Nb2Mn3Co (space group #166) was studied in DFT-r2SCAN, where its magnetic moment equals 0.00 μB/formula unit.
BaMgSn2Se6 (space group #15) was studied in DFT-r2SCAN, where its total spin moment equals 0.00 μB per formula unit.
B2 CoTi (space group Pm-3m) was studied in DFT-PBE (remark: doubtful), where its total magnetic moment per formula unit equals 0.87 μB.
Within WC, FeCo5 (space group #8) (remark: another spin order may be lower) is found to have a net moment of 10.41 μB/formula unit.
NdScOS2 (space group #129) was studied in DFT-PBEsol (remark: another spin order may be lower), where its total magnetic moment equals 2.81 μB per formula unit.
Within DFT-r2SCAN, LaOsSi (space group #129) is found to have a magnetic moment of 0.00 μB per formula unit.
Lu2TaOs5Si2 (space group P4/mbm) was studied in DFT-PBE, where its net moment equals 0.00 μB/formula unit.
CuCrO4 (copper chromate) (space group #63) was studied in DFT-r2SCAN, where its net moment equals 0.00 μB per formula unit.
MgCuHfO4 (space group #74) was studied in DFT-r2SCAN (remark: another spin order may be lower), where its total magnetic moment per formula unit equals 1.00 μB.
NiTeO4 (space group #74) was studied in r2SCAN+U, where its magnetic moment equals 0.00 μB per formula unit.
Within DFT-PBEsol, Hf4VC3As2 (space group #164) (remark: the magnetic order is undecided) is found to have a net moment of 0.00 μB/formula unit.
Within DFT-r2SCAN, Rh2Pt8Si5 (space group I4/mmm) is found to have a magnetic moment of 0.00 μB per formula unit.